{"compound": "KCuI2Br6", "space_group": "P-1, triclinic", "method": "r²SCAN+rVV10", "density of states at the Fermi energy including spin-orbit interaction [per eV per atom]": 0.17}